Computed values

SevenNet-0 (machine-learned potential) run on IrRu7 in Fm-3m finished: Voigt–Reuss–Hill shear modulus = 24.31 GPa, Hill-averaged Young's modulus = 70.89 GPa, elastic stiffness constant C11 = 310.6 GPa, elastic stiffness constant C12 = 265.8 GPa, elastic stiffness constant C44 = 25.70 GPa, Poisson's ratio from the Hill-averaged bulk and shear moduli = 0.458
r2SCAN+rVV10 run on R-3m BaTiF6(11-20) on P63/mmc SrIn2P2(0001) finished: work per unit area to separate the interface into two free surfaces = 0.402 J m-2, smallest cross-interface atomic separation = 2.20 angstrom, interface dipole = 0.522 eV
DFT-r2SCAN run on PtGa5 in P21/m finished: platinum 5d density of states at the Fermi energy per eV per platinum atom = 0.13, gallium 4s density of states at the Fermi energy per eV per gallium atom = 0.052, gallium 4p density of states at the Fermi energy per eV per gallium atom = 0.22
r2SCAN, at 300 K with vibrations run on Ca2Ir2Si2B in C2/m finished: V(300 K) from r2SCAN with phonon contributions = 17.88 Å³ per atom
DFT-r2SCAN run on MAX-phase AlHf₂C, neutral Al vacancy defect, aluminum chemical potential at its upper limit finished: unrelaxed formation energy E_f = 3.12 eV
DFT-r2SCAN run on In₂CdSiN₄ in #121, under an applied pressure of 10 GPa finished: volume per atom = 12.9 Å³ per atom
DFT-r2SCAN run on Ir₃FeHf₄ in #139, neutral Hf vacancy defect, hafnium chemical potential at its upper limit (remark: ends as Ir on Hf's site beside a vacancy of Ir) finished: unrelaxed formation energy E_f = 3.32 eV, change in net magnetisation = -1.9 μB
DFT-r2SCAN run on Ba2PdGa4Ge3 in P-4m2 finished: mean Bader charge on barium atoms = 1.25 e, mean Bader charge on palladium atoms = -0.81 e, mean Bader charge on gallium atoms = 0.06 e, mean Bader charge on germanium atoms = -0.64 e
DFT-r2SCAN run on Au₃Sc₂Li in #164 finished: density ρ = 10.47 g cm⁻³, ΔE vs. competing phases = 5 meV per atom, cohesive energy Ec = 4.06 eV/atom, total density of states (TDOS) at EF = 0.52 per eV per atom
DFT-PBEsol run on Al₂Cu₆CoRu₃ in #8, +3% axial strain in the [010] direction finished: volume per atom = 12.3 Å³ per atom
r2SCAN with HSE06 band edges run on ZnAg₂SiS₄ in #7, N incorporated on the S sublattice, Wyckoff site 2a, (x, y, z) = (0.61, 0.13, 0.01), atomic chemical potentials minimizing the defect formation energy (remark: further charges may be stable) finished: E_f(q = +2, EF = E_VBM) = 3.19 eV, E_f(q = +1, EF = E_VBM) = 3.38 eV, E_f(q = 0, EF = E_VBM) = 3.59 eV, E_f(q = -1, EF = E_VBM) = 3.73 eV
DFT-r2SCAN run on Cd₄Na₃KF₁₂ in #204 finished: mean Bader atomic volume of potassium = 18.9 Å³, mean Bader atomic volume of sodium = 9.2 Å³, mean Bader atomic volume of cadmium = 14.2 Å³, mean Bader atomic volume of fluorine = 16.0 Å³
DFT-r2SCAN run on SrTiGe2O7 in C2 finished: largest squared electromechanical coupling factor for thickness-shear vibration = 4.0 %, maximum effective transverse piezoelectric stress constant of a clamped thin film = 1.07 C m⁻², energy harvesting figure of merit in the optimum orientation = 7.0 GPa
DFT-HSE06 run on 4H-SiC, Be–Ge complex (Be_Si–Ge_Si) finished: total spin moment for q = -1 = 1 μB, total spin moment for q = -2 = 0 μB
PET-OMat-S (machine-learned potential) run on SnPb₂ZnS₄ in #12 (remark: doubtful: it relaxed to a cell whose proportions differ from the given one's by over 8%) finished: bulk modulus B = 23 GPa
DFT (LDA) run on At2Cl in C2, on the lattice of At2Br finished: lowest ω_opt(Γ) (< 0 if imaginary) = 18.27 cm-1
r2SCAN+rVV10 run on amorphous 80SnO₂-20GeO₂ (mol%) (remark: a learned potential made the glass) finished: Born effective charge averaged over Ge atoms = 3.64 e, Born effective charge averaged over O atoms = -2.03 e, Born effective charge averaged over Sn atoms = 4.18 e
r2SCAN+rVV10 run on Mg₂BaP₂ in #164, neutral P vacancy defect, phosphorus chemical potential at its upper limit finished: unrelaxed formation energy E_f = 4.06 eV
r2SCAN+rVV10 run on Gd₂LiCsS₄ in #63 finished: ΔEf = -2.11 eV/atom
DFT-r2SCAN run on Mg3Ga in P63/mmc finished: dNN(Mg–Mg) = 3.00 angstrom, nearest-neighbour Mg–Ga distance = 3.02 angstrom
DFT-r2SCAN run on spinel In₂CdS₄ finished: average linear thermal expansion coefficient at 300 K = 8.5 ppm/K, mean coefficient of linear thermal expansion from 300 to 1000 K = 9.2 ppm/K, fully quasi-harmonic thermal expansion coefficient at 300 K = 8.9 ppm/K, Grüneisen parameter γ at 300 K = 1.13, thermal pressure slope αV·KT at 300 K = 1.9 MPa/K, zero-point volume expansion = 0.45 % of volume [lab value: linear thermal expansion coefficient = 8.4 10⁻⁶/K (spinel, 298 K)]
DFT-r2SCAN run on AgTi₄C₃ in #194 finished: plasma frequency = 2.90 eV, Fermi-surface rms average of vF = 3.00 ×10⁵ m/s, interconnect figure of merit ρλ = 19.2 ×10⁻¹⁶ Ω m², lowest plasma frequency ωp = 2.79 eV, maximum plasma frequency = 3.11 eV, ρ0λ along the best axis = 17.2 ×10⁻¹⁶ Ω m²
DFT-r2SCAN run on Mn₂YSi₂ in #139, (103)-oriented surface, terminated by Mn over Si finished: local magnetic moment of the topmost Mn atoms = 3.56 μB
r2SCAN+D4 run on NbTiTe₄ in #12, spin polarisation off finished: volume per atom = 27.6 Å³ per atom